DFT results

Task: estimate the DFT-r2SCAN result for hexagonal HfMnNi₆ (space group P6₃/mmc).
Answer: unit cell volume (Z = 2) 190.9 Å³

Task: estimate the r2SCAN+D4 result for triclinic V₂W₃O₁₄ (space group P1).
Answer: unit-cell volume 259.4 Å³ and number of atoms in the cell 19

Task: estimate the DFT-r2SCAN result for orthorhombic MnGaSi (space group Pmma).
Answer: unit-cell volume 83.82 Å³ and number of formula units Z 2

Q: What does r2SCAN+rVV10 give for orthorhombic Tl₂CuVTe₄ (space group Fddd)?
A: The unit cell volume is 2022 Å³ and the number of atoms in the cell is 64.

Task: estimate the DFT-r2SCAN result for monoclinic BaCrSO (space group P2₁/m).
Answer: unit cell volume 159.1 Å³ and number of atoms in the cell 8

Q: What does DFT-r2SCAN give for Cd5S2SeTe2 (space group C2/m)?
A: The unit-cell volume (20 atoms) is 481.1 Å³.

Q: What does PET-OMAD-S+D3(BJ) (machine-learned potential) give for monoclinic Ag₂Ga₂TeSe₃ (space group C2)?
A: The unit cell volume (16 atoms) is 395.5 Å³.

Q: What does revPBE+D3 give for A15 V₃Ir (space group Pm-3n)?
A: The unit-cell volume is 103.7 Å³ and the number of atoms in the cell is 8.

Task: estimate the r2SCAN+U result for ramsdellite manganese dioxide.
Answer: unit-cell volume 119.6 Å³ and number of atoms in the cell 12

Q: What does DFT (LDA) give for trigonal Sn₄S₂Se₅Te (space group P3m1)?
A: The unit cell volume (12 atoms) is 291.7 Å³.

Q: What does vdW-DF3-opt1 give for hexagonal Mo₄SnPN₂ (space group P-6m2)?
A: The volume of the conventional unit cell is 110.7 Å³ and the number of atoms in the cell is 8.

Q: What does DFT-HSE06 give for inverse spinel nickel ferrite (space group Imma)?
A: The cell volume is 289.5 Å³ and the number of formula units Z is 4.

Task: estimate the HSE06+D3(BJ) result for monoclinic ZrTeS₄ (space group P2/m).
Answer: volume of the unit cell 133.4 Å³ and number of atoms in the cell 6

Task: estimate the PBE+U result for Cs3CrF6 (space group Fm-3m).
Answer: unit cell volume (Z = 4) 882.0 Å³

Task: estimate the PET-MAD-S 1.6 (machine-learned potential) result for cubic Ra₂TlTaO₆ (space group Fm-3m).
Answer: unit cell volume (Z = 4) 630.8 Å³

Task: estimate the PET-OMat-S (machine-learned potential) result for IrNi3Pt6Al2 (space group P3m1).
Answer: volume of the conventional unit cell (Z = 1) 172.2 Å³

Task: estimate the MACE-MPA-0 (machine-learned potential) result for orthorhombic TiGeO₄ (space group Pnc2).
Answer: unit cell volume 120.5 Å³ and number of formula units Z 2

Task: estimate the r2SCAN+rVV10 result for monoclinic BiTe₂ (space group C2/m).
Answer: volume of the conventional unit cell (Z = 4) 416.4 Å³

Task: estimate the DFT-r2SCAN result for monoclinic Ta₃Ir₂Pd₇ (space group C2/m).
Answer: cell volume (24 atoms) 362.9 Å³

Task: estimate the DFT-PBE result for monoclinic MgMnGe₂N₄ (space group Cm) (remark: not the ground state).
Answer: unit cell volume (Z = 2) 217.2 Å³ and volume per atom 13.58 Å³

Q: What does PET-OMat-S (machine-learned potential) give for orthorhombic La₂Pt₂SiGe₃ (space group Amm2)?
A: The unit cell volume (16 atoms) is 337.6 Å³.

Q: What does HSE06+D3 give for orthorhombic Tl₃TaTe₂Se₂ (space group Fmm2)?
A: The unit cell volume is 1045 Å³ and the number of formula units Z is 4.

Task: estimate the DFT-HSE06 result for monoclinic In₃Al₆BC₂ (space group C2/m).
Answer: cell volume V (Z = 2) 401.7 Å³

Q: What does DFT-r2SCAN give for monoclinic ZnSbO₂I (space group P2₁/m) (remark: doubtful: it relaxed to a cell whose proportions differ from the given one's by over 8%)?
A: The conventional cell volume is 218.6 Å³, the number of atoms in the cell is 10 and the volume per atom is 21.86 Å³.